First-principles data

Sc2ZrPd3 (P4/mmm, tetragonal)
functional: PET-OMAD-S (machine-learned potential)
unit-cell volume: 105.4 Å³
number of atoms in the cell: 6

NaCrVO6 (C2, monoclinic)
functional: r2SCAN meta-GGA
unit cell volume: 560.9 Å³
number of formula units Z: 4
volume per atom: 15.58 Å³

LiNbPtZn (F-43m, cubic)
functional: DFT (PBEsol)
unit cell volume: 228.7 Å³
number of atoms in the cell: 16

Ti3Rh (Pm-3n)
functional: DFT (PBE)
unit cell volume (8 atoms): 126.7 Å³
volume per atom: 15.84 Å³

B2 MgY (Pm-3m, cubic)
functional: PET-OMat-S (machine-learned potential)
unit-cell volume: 54.76 Å³
number of atoms in the cell: 2
volume per atom: 27.38 Å³

ordered V2Se0.75S0.25 (I4mm, tetragonal)
functional: r²SCAN+D3(BJ)
cell volume: 364.2 Å³
number of atoms in the cell: 24
volume per atom: 15.17 Å³

Na2SrV3O9 (P2_1/c, monoclinic)
functional: r²SCAN+U
unit cell volume (Z = 4): 805.2 Å³

FeSeI (Cc, monoclinic)
functional: r2SCAN meta-GGA
unit-cell volume (Z = 4): 390.6 Å³

Sn3GeO8 (I-42m, tetragonal)
functional: DFT (PBE)
unit cell volume: 271.5 Å³
number of formula units Z: 2
volume per atom: 11.31 Å³

Au2Ag6Sb (Immm, orthorhombic)
functional: r2SCAN meta-GGA
unit-cell volume: 330.0 Å³
number of atoms in the cell: 18

ScAlN2 (R-3m, rhombohedral)
functional: DFT-LDA
cell volume V (hexagonal axes): 114.5 Å³
number of formula units Z: 3

YSc3Ge8 (C222, orthorhombic)
functional: MACE-MPA-0 (machine-learned potential)
unit-cell volume: 490.0 Å³
number of atoms in the cell: 24

TlOBr (Pmmn, orthorhombic)
functional: r²SCAN+rVV10
conventional cell volume (Z = 2): 137.2 Å³
volume per atom: 22.87 Å³

CdIn2SiO6 (R-3, rhombohedral)
functional: r2SCAN meta-GGA
unit cell volume (hexagonal axes, Z = 3): 340.7 Å³
volume per atom: 11.36 Å³

irarsite (IrAsS) (P2_13, cubic)
functional: r2SCAN meta-GGA
cell volume (Z = 4): 196.2 Å³

ErBiO3 (R3c, rhombohedral)
functional: r²SCAN+rVV10
unit-cell volume (hexagonal axes, Z = 6): 453.9 Å³

LiBeGe2P (P3m1, trigonal)
functional: r2SCAN meta-GGA
unit cell volume (Z = 1): 81.35 Å³
volume per atom: 16.27 Å³

GaAlSb2 (R3m, rhombohedral)
functional: SevenNet-0 (machine-learned potential)
unit cell volume (hexagonal axes): 362.5 Å³
number of formula units Z: 3
volume per atom: 30.21 Å³

ordered Mg0.375Zn0.625O (Pm, monoclinic)
functional: DFT (PBE)
unit cell volume (16 atoms): 196.3 Å³

Zr5MoSi4 (P4/m)
functional: PET-OMAD-S (machine-learned potential)
conventional cell volume: 174.6 Å³
number of formula units Z: 1

K2NaCoF6 (Immm, orthorhombic)
functional: r²SCAN+U
conventional cell volume: 280.2 Å³
number of atoms in the cell: 20

CsHf6Si10Te2 (P-4m2)
functional: r²SCAN+rVV10
cell volume V (19 atoms): 363.1 Å³

Ba3Ni4P4H2 (P4/mmm, tetragonal)
functional: r2SCAN meta-GGA
unit cell volume: 480.7 Å³
number of formula units Z: 2

Hf2TeSe3 (P-3m1, trigonal)
functional: PBE+D3(BJ)
conventional cell volume: 305.9 Å³
number of formula units Z: 2

SO2 (Cc, monoclinic)
functional: rev-vdW-DF2
volume of the unit cell: 440.2 Å³
number of atoms in the cell: 24
volume per atom: 18.34 Å³

AgTe (Pnma, orthorhombic)
functional: r²SCANh
unit-cell volume: 857.6 Å³
number of atoms in the cell: 32
volume per atom: 26.80 Å³

HfSnGeSiO8 (C2)
functional: SevenNet-l3i5 (machine-learned potential)
unit-cell volume (24 atoms): 248.7 Å³

Zn2C (Fm-3m, cubic)
functional: PBE+D3(BJ)
cell volume: 136.1 Å³
number of atoms in the cell: 12

Cd2Be2SeTe3 (P3m1)
functional: DFT (PBEsol)
cell volume: 211.6 Å³
number of formula units Z: 1

ZnSnF6 (R-3, rhombohedral)
functional: r²SCAN+rVV10
conventional cell volume (hexagonal axes, Z = 3): 303.8 Å³

Hf2TiRu3Fe3Pb3 (Imm2, orthorhombic)
functional: r2SCAN meta-GGA
volume of the unit cell: 381.4 Å³
number of formula units Z: 2
volume per atom: 15.89 Å³

ordered Li2Ge1.5Si0.5O5 (P1, triclinic)
functional: r2SCAN meta-GGA
unit cell volume (18 atoms): 222.7 Å³
volume per atom: 12.37 Å³